Simulation summary

Task: estimate the r²SCAN result for rhombohedral Hf<sub>2</sub>NbFe<sub>8</sub>Al (space group R3m, no. 160).
Answer: maximum local moment m<sub>max</sub> 2.47 μB, μ<sub>0M</sub> 1.07 T, absolute value of the spin polarization at E<sub>F</sub> 3 % and energy gain of the FM state over the most stable alternative spin configuration 83 meV per magnetic atom

Q: What does r²SCAN give for orthorhombic La<sub>2</sub>MgSi<sub>3</sub> (space group Fmmm, no. 69)?
A: The DOS at the Fermi level is 0.29 per eV per atom.

Q: What does r²SCAN+U give for trigonal NaBiMnF<sub>6</sub> (space group P-31c, no. 163)?
A: The mean atoms-in-molecules (AIM) charge on Na is 0.90 e, the mean atoms-in-molecules (AIM) charge on Bi is 2.27 e, the mean atoms-in-molecules (AIM) charge on Mn is 1.66 e and the mean atoms-in-molecules (AIM) charge on F is -0.81 e.

Q: What does r²SCAN+rVV10 give for P-6m2 NbN(10-11) deposited on Pnma GeS(100)?
A: The closest atomic contact across the interface is 2.37 angstrom and the interfacial dipole is 0.04 eV.

Task: estimate the r²SCAN with HSE06 band edges result for the point defect F<sub>O</sub> in tetragonal Ba<sub>3</sub>In<sub>2</sub>O<sub>6</sub> (space group I4/mmm, no. 139) (site 4e at 0 0 0.3, in the growth that favours it most) (remark: further charges may be stable).
Answer: formation energy at the VBM for charge state +1 -1.40 eV and formation energy at the VBM for charge state 0 0.69 eV

Q: What does r²SCAN give for monoclinic Sc<sub>2</sub>Ta<sub>4</sub>C<sub>3</sub>P<sub>3</sub> (space group C2/c, no. 15)?
A: The mean Bader atomic volume of scandium is 9.2 Å3, the mean Bader atomic volume of tantalum is 12.4 Å3, the mean Bader atomic volume of carbon is 13.2 Å3 and the mean Bader atomic volume of phosphorus is 19.7 Å3.

Task: estimate the r²SCAN result for orthorhombic W<sub>2</sub>Rh<sub>5</sub>Pt (space group Amm2, no. 38).
Answer: plasma energy 3.65 eV, rms Fermi velocity ⟨v_F²⟩^(1/2) 3.03 ×10⁵ m/s, product of electrical resistivity ρ and carrier mean free path λ 12.0 ×10⁻¹⁶ Ω m², lowest Drude plasma frequency 3.55 eV, max. plasma freq. 3.81 eV and product of bulk resistivity and mean free path (ρ<sub>0λ</sub>) along the optimal axis 10.6 ×10⁻¹⁶ Ω m²

Task: estimate the r²SCAN result for cubic Hf<sub>5</sub>Re<sub>24</sub> (space group I-43m, no. 217).
Answer: Re ε<sub>r</sub> at 633 nm wavelength 13 and imaginary dielectric function ε<sub>2</sub>(633 nm) 39

Task: estimate the r²SCAN + spin-orbit coupling result for rhombohedral Sr<sub>6</sub>CdSn(BO<sub>3</sub>)<sub>6</sub> (space group R-3, no. 148).
Answer: valence-band spin splitting 0.00 meV, valence-band spin-splitting strength α<sub>v</sub> 0.00 eV Å, spin splitting Δ<sub>CB</sub> 0.00 meV and linear spin-splitting coefficient of the conduction band 0.00 eV Å

Q: What does r²SCAN+U+rVV10 give for trigonal RbPbVCl<sub>6</sub> (space group P312, no. 149)?
A: The nearest-neighbour bond length d(V–Cl) is 2.40 angstrom, the nearest-neighbour bond length d(Pb–Cl) is 2.87 angstrom and the nearest-neighbour bond length d(Rb–Cl) is 3.22 angstrom.

Task: estimate the r²SCAN result for monoclinic Li<sub>2</sub>MoTe<sub>3</sub> (space group Cm, no. 8) (remark: the magnetic order is undecided).
Answer: net magnetic moment μ 0.0 μB per atom

Task: estimate the r²SCAN with HSE06 band edges result for the point defect O<sub>i</sub> in triclinic BiCuW<sub>2</sub>O<sub>8</sub> (space group P-1, no. 2) (in the growth that favours it most) (remark: further charges may be stable).
Answer: E<sub>form</sub> (E<sub>F</sub> at midgap) 0.50 eV